According to DFT-LDA, ScZn3 (Fm-3m) has a unit-cell volume of 234.2 Å³ and a number of atoms in the cell of 16.